DFT results

crystal & space group & theory & result \\
\hline
monoclinic La$_2$NiPdZn & Cm & PBEsol & cell volume 208.5 Å³; number of atoms in the cell 10; volume per atom 20.85 Å³ \\
rhombohedral Pt$_2$Cu$_3$ & R$\bar{3}$m & EAM (force field) & cell volume (hexagonal axes) 189.0 Å³; number of atoms in the cell 15 \\
InAlSn2O6 & R3 & PBEsol & cell volume (hexagonal axes) 369.8 Å³; number of formula units Z 3 \\
delta2-molybdenum mononitride & - & PET-MAD-S 1.6 (machine-learned potential) & cell volume (Z = 2) 40.14 Å³ \\
trigonal Sr$_2$SCl$_2$ & P$\bar{3}$m1 & vdW-DF3-opt2 & cell volume (5 atoms) 141.2 Å³; volume per atom 28.24 Å³ \\
orthorhombic Al$_2$Ga$_4$PAs$_5$ & Pmm2 & r2SCAN & cell volume 268.5 Å³; number of atoms in the cell 12; volume per atom 22.37 Å³ \\
tetragonal Ca$_4$AsS$_2$Cl & I4/mmm & PET-OMAD-S (machine-learned potential) & cell volume (Z = 2) 376.5 Å³ \\
cubic Zr$_3$Cu$_2$Zn & Fd$\bar{3}$m & rSCAN & cell volume 1664 Å³; number of formula units Z 16; volume per atom 17.33 Å³ \\